Calculated properties

formula; space group; theory; index of refraction for a-polarized light; n (E ∥ b); refractive index for light polarized along the c axis
BaAg2HfS4; I222, no. 23; r2SCAN meta-GGA; 2.514; 2.489; 2.421